{"formula": "amorphous Ge7Se93", "xc": "r2SCAN+rVV10", "remark": "a learned potential made the glass", "S_vib(300 K) [k_B per atom]": 5.28, "ZPVE [meV/atom]": 25.1}